First-principles data

Crystal & Symmetry & Case & Theory & Calculated maximum bandgap in the neighbourhood of the Fermi energy [eV] & Calculated electronic gap between occupied and empty levels [eV] \\
\hline
Pb6SSe4Te & P1 & neutral Te-on-Se antisite (site 4 of 4), 36-atom cell & HSE06 & 0.648 & 0.648 \\
Hg2SiS4 & I-4 & neutral Si vacancy, 35-atom cell & HSE06 & 2.014 & 2.014 \\